Computed values

r²SCAN+U+rVV10 gives Na₂TlVBr₆ (No. 1) a volume of the unit cell of 298.2 Å³ and a number of formula units Z of 1.

LDA gives LaIrIn5 (P4/mmm) a volume of the unit cell of 159.1 Å³, a number of atoms in the cell of 7 and a volume per atom of 22.73 Å³.

r²SCAN+D3(BJ) gives BiSbSe₂Te (No. 10) a volume of the unit cell of 298.2 Å³, a number of formula units Z of 2 and a volume per atom of 29.82 Å³.

r²SCAN+rVV10 predicts that Ho3Ru2Ge3 (Cmcm) has a volume of the unit cell (32 atoms) of 622.1 Å³.

MACE-MPA-0 (machine-learned potential) gives Au₃In₂ (No. 164) a volume of the unit cell of 110.5 Å³, a number of atoms in the cell of 5 and a volume per atom of 22.09 Å³.

PBEsol gives Mn2Co8Al5In (P2/m) a volume of the unit cell of 186.5 Å³ and a number of formula units Z of 1.

r²SCAN+rVV10 gives ReAl₃₁Sb₈As₂₄ (No. 160) a volume of the unit cell (hexagonal axes, Z = 3) of 4654 Å³ and a volume per atom of 24.24 Å³.

r²SCAN+rVV10 predicts that mercury gallium telluride (HgGa₂Te₄) (No. 121) has a volume of the unit cell (14 atoms) of 443.2 Å³ and a volume per atom of 31.66 Å³.

r2SCAN gives NbRhCuIn (F-43m) a volume of the unit cell (16 atoms) of 252.5 Å³.

MS2 predicts that ZrSnS3 (Pnma) has a volume of the unit cell (20 atoms) of 484.8 Å³.

HSE06 predicts that TiZr₂Zn₃ (No. 123) has a volume of the unit cell (6 atoms) of 104.6 Å³ and a volume per atom of 17.43 Å³.

r²SCAN+rVV10 predicts that Ba₂Pt₃AgBi₄ (No. 115) has a volume of the unit cell of 265.1 Å³ and a number of atoms in the cell of 10.

r2SCAN predicts that Na₆UMo₄O₁₈ (No. 2) has a volume of the unit cell of 870.6 Å³, a number of atoms in the cell of 58 and a volume per atom of 15.01 Å³.

PBE predicts that InGaN₂ (No. 31) has a volume of the unit cell (8 atoms) of 110.3 Å³.

r2SCAN gives LaPt₂In₃ (No. 191) a volume of the unit cell of 133.3 Å³ and a number of formula units Z of 1.

r2SCAN gives Ru₄PdSi₅ (No. 123) a volume of the unit cell (Z = 1) of 126.8 Å³.

PET-MAD-S 1.6 (machine-learned potential) gives K2Na4BiAs (Pmm2) a volume of the unit cell of 257.4 Å³, a number of formula units Z of 1 and a volume per atom of 32.18 Å³.

r2SCAN predicts that Ca₃PbS₄ (No. 11) has a volume of the unit cell of 385.0 Å³ and a number of formula units Z of 2.

r²SCAN-L predicts that SrNiCuAl (No. 160) has a volume of the unit cell (hexagonal axes) of 244.2 Å³ and a number of formula units Z of 3.

r2SCAN predicts that Hf₃Zr₃NbN₈ (No. 166) has a volume of the unit cell (hexagonal axes) of 550.8 Å³, a number of formula units Z of 3 and a volume per atom of 12.24 Å³.

PBEsol predicts that wurtzite-derived magnesium germanium nitride has a volume of the unit cell (16 atoms) of 188.3 Å³ and a volume per atom of 11.77 Å³.

MS2 gives PbSi₃C₂Ge₂ (No. 8) a volume of the unit cell (16 atoms) of 287.4 Å³.

r2SCAN predicts that URuSb (No. 189) has a volume of the unit cell of 190.1 Å³, a number of formula units Z of 3 and a volume per atom of 21.12 Å³.

r2SCAN gives Nb₂PtAl₃ (No. 156) a volume of the unit cell of 98.72 Å³, a number of formula units Z of 1 and a volume per atom of 16.45 Å³.